{"formula": "Ba2Pd3Ga5", "sg": "Ibam", "xc": "r2SCAN", "convex hull distance ΔE_hull [meV per atom]": 33, "cohesive energy (E_coh) [eV per atom]": 3.71, "density of states at the Fermi level [per eV per atom]": 0.42, "bare electronic specific heat coefficient γ [mJ/(mol K²)]": 10.0, "mass per unit volume [g/cm3]": 7.30}
{"formula": "EuMo6Se8", "sg": "R-3", "xc": "r2SCAN", "convex hull distance ΔE_hull [meV per atom]": 0.0, "cohesive energy (E_coh) [eV per atom]": 4.60, "density of states at the Fermi level [per eV per atom]": 0.64, "bare electronic specific heat coefficient γ [mJ/(mol K²)]": 22.8, "mass per unit volume [g/cm3]": 7.04}
{"formula": "Ca8Bi5S", "sg": "I-4", "xc": "r²SCAN+rVV10", "convex hull distance ΔE_hull [meV per atom]": 45, "cohesive energy (E_coh) [eV per atom]": 3.60, "density of states at the Fermi level [per eV per atom]": 0.45, "bare electronic specific heat coefficient γ [mJ/(mol K²)]": 14.7, "mass per unit volume [g/cm3]": 5.48, "formation energy with SOC [eV per atom]": -1.202}
{"formula": "Ba3InBi", "sg": "C2/m", "xc": "r²SCAN+rVV10", "convex hull distance ΔE_hull [meV per atom]": 123, "cohesive energy (E_coh) [eV per atom]": 3.11, "density of states at the Fermi level [per eV per atom]": 0.84, "bare electronic specific heat coefficient γ [mJ/(mol K²)]": 9.85, "mass per unit volume [g/cm3]": 5.82, "formation energy with SOC [eV per atom]": -0.739}